At the optB86b-vdW level, Cs2MnI6 (space group Fm-3m) shows a net moment of 0.34 μB/atom. According to v2-sregTM, Ba3SrNi2Sb2O12 (space group P-4m2) (with the lattice vectors of Ba3SrNi2Bi2O12) has a net moment of 0.10 μB/atom. According to r2SCAN, LaFeAl9 (space group P63/mmc) has a net moment of 0.00 μB/atom. According to r2SCAN+U, SnMoO4 (space group Pmn2_1) (remark: the magnetic order is undecided) has a net moment of 0.33 μB/atom. According to r2SCAN, Pr2BiO2 (space group I4/mmm) (remark: 4f moments left out) has a net moment of 0.00 μB/atom. At the r2SCAN+U level, MnP2O7 (space group P21) shows a net moment of 0.00 μB/atom. At the PBEsol level, Zr2Ti2Fe2As3 (space group Imm2) shows a net moment of 0.27 μB/atom. According to r2SCAN, FeSn2Ge (space group Cmce) has a net moment of 0.56 μB/atom.